Within r2SCAN, BiRuSc2 (P4/mmm) is found to have a mean atomic volume of 21 Å³ per atom.
ordered Y3In0.5Al0.5 (P4/mmm) was studied in r2SCAN, where its volume-normalised absorption cross-section of a small spherical particle in water over 400–700 nm equals 26 μm²/μm³ and its volume-normalised absorption cross-section of a small spherical particle in water over 700–1350 nm equals 4.1 μm²/μm³.
Within r2SCAN+rVV10, Bi3Y4As (Cmmm) is found to have an average atomic basin volume of yttrium from Bader analysis of 17.0 Å3, an average atomic basin volume of bismuth from Bader analysis of 43.3 Å3 and an average atomic basin volume of arsenic from Bader analysis of 37.2 Å3.
Within r2SCAN, Pu2H2TeSe (P-3m1) is found to have a zz component of the Se electric-field-gradient tensor in its principal axis system of 4.71 ×10²¹ V/m² and a Se quadrupolar asymmetry parameter ηQ of 0.09.